Calculated properties

## Eu<sub>5</sub>Mn<sub>2</sub>O<sub>12</sub> (#12)
r2SCAN results
cell volume per atom: 13.2 Å^3/atom

## TaCuAl<sub>6</sub> (#123)
HSE12s results
D(E) averaged from about 0.4 eV below to about 0.4 eV above E<sub>F</sub>: 0.426 states/eV per atom

## cubic ZnS(100)/Ta<sub>3</sub>N<sub>5</sub>(110) stack
r2SCAN+rVV10 with HSE06 band edges results
VBO (film relative to the substrate): 0.56 eV
CBO (film relative to the substrate): 1.73 eV

## KGaI<sub>2</sub> (#8)
r2SCAN+rVV10 results
cell volume per atom: 39.1 Å^3/atom